First-principles data

We ran r2SCAN+U on monoclinic V2Sm5O12 [No. 12] and found that its nearest neighbours (V–O) is 1.84 Å and its nearest neighbours (Sm–O) is 2.33 Å.

When monoclinic RbLi2Ga2B3O9 [No. 13] (600 K) is calculated with r2SCAN meta-GGA, the median free path (heat carriers) is 4.1 nm and the median speed (heat carriers) is 2.2 km/s.

We ran r2SCAN meta-GGA on orthorhombic InBiBa2S5 [No. 36] and found that its bulk modulus is 43 GPa.

When monoclinic InPdCa2O6 [No. 14] is calculated with r2SCAN meta-GGA, the field gradient Vzz (Ca) is -2.63 ×10²¹ V/m², the field gradient's asymmetry (Ca) is 0.50, the quadrupole coupling size (Ca) is 2.59 MHz, the highest NQR line (Ca) is 0.541 MHz, the field gradient Vzz (In) is -3.03 ×10²¹ V/m² and the field gradient's asymmetry (In) is 0.53.

We ran r2SCAN meta-GGA on tetragonal AuZr2Mg [No. 99] and found that its absorption of a small sphere in water (400 to 700 nm) is 15 μm²/μm³ and its absorption of a small sphere in water (700 to 1350 nm) is 4.0 μm²/μm³.

When Ba3Ca3As4P2 [P-62m] is calculated with r2SCAN+rVV10 and r2SCAN, the mean longitudinal polar phonon is 26 meV.

We ran r2SCAN meta-GGA on Th2Pd2In [P4/mbm] and found that its plasma frequency is 3.52 eV, its rms Fermi velocity is 4.08 ×10⁵ m/s, its resistivity times mean free path is 17.2 ×10⁻¹⁶ Ω m², its lowest plasma frequency is 3.17 eV, its highest plasma frequency is 4.15 eV and its resistivity times mean free path along best axis is 13.0 ×10⁻¹⁶ Ω m².

When electrons in SnO2 [Pbcn] is calculated with r2SCAN+SOC, the Seebeck coefficient at 300 K (doping 1e+18 per cm³) is -299 μV/K, the Seebeck coefficient at 300 K (doping 1e+19 per cm³) is -125 μV/K and the Seebeck coefficient at 300 K (doping 1e+20 per cm³) is -34 μV/K.